Calculated properties

compound	space group	functional	incompressibility [GPa]
LaPtCuSi2	I-4m2	DFT (r2SCAN)	130
tetragonal CaPdSn<sub>3</sub>	I4mm	DFT (r2SCAN)	66
GaB2P3	Imm2	DFT (PBEsol)	133
monoclinic Mg<sub>2</sub>Ge<sub>2</sub>P<sub>3</sub>Sb	C2	PET-OMat-S+D3(BJ) (machine-learned potential)	60